{"compound": "La2Pt5Zn3", "space_group": "Ibam, orthorhombic", "method": "r²SCAN", "field gradient Vzz (La) [×10²¹ V/m²]": -1.51, "quadrupole coupling size (La) [MHz]": 7.52}
{"compound": "Ba2Pd4Sn3Sb", "space_group": "P-4m2, tetragonal", "method": "r²SCAN", "field gradient Vzz (Ba) [×10²¹ V/m²]": -0.92, "field gradient's asymmetry (Ba)": 0.65, "quadrupole coupling size (Ba) [MHz]": 5.23, "highest NQR line (Ba) [MHz]": 2.80, "field gradient Vzz (Sb) [×10²¹ V/m²]": -20.1, "field gradient's asymmetry (Sb)": 0.00}
{"compound": "NaFe2I2Br6", "space_group": "P-1, triclinic", "method": "r2SCAN+U+rVV10", "field gradient Vzz (Na) [×10²¹ V/m²]": 0.152, "field gradient's asymmetry (Na)": 0.99, "quadrupole coupling size (Na) [MHz]": 0.383, "highest NQR line (Na) [MHz]": 0.220, "field gradient Vzz (Fe) [×10²¹ V/m²]": 3.62, "field gradient's asymmetry (Fe)": 0.13}
{"compound": "MoRh4Zn3", "space_group": "P4/mmm, tetragonal", "method": "r²SCAN", "field gradient Vzz (Mo) [×10²¹ V/m²]": 1.11, "field gradient's asymmetry (Mo)": 0.00, "quadrupole coupling size (Mo) [MHz]": 0.593, "highest NQR line (Mo) [MHz]": 0.178, "field gradient Vzz (Rh) [×10²¹ V/m²]": -4.24, "field gradient's asymmetry (Rh)": 0.94}
{"compound": "CaCuSn", "space_group": "Pnma, orthorhombic", "method": "r²SCAN", "field gradient Vzz (Ca) [×10²¹ V/m²]": 0.56, "field gradient's asymmetry (Ca)": 0.27, "quadrupole coupling size (Ca) [MHz]": 0.549, "highest NQR line (Ca) [MHz]": 0.117, "field gradient Vzz (Cu) [×10²¹ V/m²]": 2.19, "field gradient's asymmetry (Cu)": 0.16}
{"compound": "Li3Mn3TiO8", "space_group": "P-1", "method": "r2SCAN+U", "field gradient Vzz (Ti) [×10²¹ V/m²]": 7.00, "field gradient's asymmetry (Ti)": 0.49, "quadrupole coupling size (Ti) [MHz]": 41.8, "highest NQR line (Ti) [MHz]": 8.73}
{"compound": "Tl2H2Te", "space_group": "R-3m, rhombohedral", "method": "r2SCAN+rVV10", "field gradient Vzz (Te) [×10²¹ V/m²]": -10.9, "field gradient's asymmetry (Te)": 0.00}
{"compound": "V3Te4Se2", "space_group": "C2/m", "method": "r2SCAN+rVV10", "field gradient Vzz (Se) [×10²¹ V/m²]": 7.57, "field gradient's asymmetry (Se)": 0.49}
{"compound": "TaMnAl", "space_group": "Imma, orthorhombic", "method": "r²SCAN", "field gradient Vzz (Ta) [×10²¹ V/m²]": -2.26, "field gradient's asymmetry (Ta)": 0.21, "quadrupole coupling size (Ta) [MHz]": 173, "highest NQR line (Ta) [MHz]": 37.0, "field gradient Vzz (Mn) [×10²¹ V/m²]": 1.97, "field gradient's asymmetry (Mn)": 0.24}
{"compound": "CaRh3GaSi", "space_group": "P-6m2", "method": "r²SCAN", "field gradient Vzz (Ga) [×10²¹ V/m²]": -7.15, "field gradient's asymmetry (Ga)": 0.00, "quadrupole coupling size (Ga) [MHz]": 29.6, "highest NQR line (Ga) [MHz]": 14.8, "field gradient Vzz (Si) [×10²¹ V/m²]": -3.48, "field gradient's asymmetry (Si)": 0.00}
{"compound": "C6H8N3O9PPb", "space_group": "P-1, triclinic", "method": "r2SCAN+rVV10", "field gradient Vzz (Pb) [×10²¹ V/m²]": -19.4, "field gradient's asymmetry (Pb)": 0.16, "field gradient Vzz (P) [×10²¹ V/m²]": 2.75, "field gradient's asymmetry (P)": 0.33}
{"compound": "BaSnTe2F", "space_group": "P4/nmm", "method": "r2SCAN+rVV10", "field gradient Vzz (F) [×10²¹ V/m²]": 0.19, "field gradient's asymmetry (F)": 0.00}
{"compound": "Sc3Nb2WC6", "space_group": "C2/m, monoclinic", "method": "r²SCAN", "field gradient Vzz (Nb) [×10²¹ V/m²]": -5.09, "field gradient's asymmetry (Nb)": 0.01, "quadrupole coupling size (Nb) [MHz]": 39.4, "highest NQR line (Nb) [MHz]": 6.56, "field gradient Vzz (W) [×10²¹ V/m²]": -9.97, "field gradient's asymmetry (W)": 0.01}
{"compound": "Rb2Ag2ZrSeS3", "space_group": "P1", "method": "r2SCAN+rVV10", "field gradient Vzz (Zr) [×10²¹ V/m²]": 1.18, "field gradient's asymmetry (Zr)": 0.16, "quadrupole coupling size (Zr) [MHz]": 5.02, "highest NQR line (Zr) [MHz]": 1.50, "field gradient Vzz (Se) [×10²¹ V/m²]": 11.6, "field gradient's asymmetry (Se)": 0.66}
{"compound": "GaSb3(PO4)6", "space_group": "R3, rhombohedral", "method": "r²SCAN", "field gradient Vzz (Ga) [×10²¹ V/m²]": -0.48, "field gradient's asymmetry (Ga)": 0.00, "quadrupole coupling size (Ga) [MHz]": 1.98, "highest NQR line (Ga) [MHz]": 0.990}
{"compound": "K3Ce3TiSe8", "space_group": "R-3m, rhombohedral", "method": "r2SCAN+rVV10", "field gradient Vzz (K) [×10²¹ V/m²]": -1.54, "field gradient's asymmetry (K)": 0.26, "quadrupole coupling size (K) [MHz]": 2.24, "highest NQR line (K) [MHz]": 1.13, "field gradient Vzz (Ti) [×10²¹ V/m²]": -0.36, "field gradient's asymmetry (Ti)": 0.00}